DFT results

Task: estimate the GGA-PBEsol result for Ta$_{2}$TiNb$_{3}$Pt$_{2}$ (#5).
Answer: reflectance at 589 nm 66.96 %, refractive index at 589 nm 3.978, extinction coefficient at 589 nm 4.835, refractive index at 193 nm 1.623 and extinction coefficient at 193 nm 2.745

Task: estimate the GGA-PBEsol result for Cr4NiGaC2 (P-6m2) (+1.5% uniaxial strain along [11-20]).
Answer: reflectance at 589 nm 60.66 %, refractive index at 589 nm 3.284, refractive index at 193 nm 1.615 and extinction coefficient at 193 nm 2.860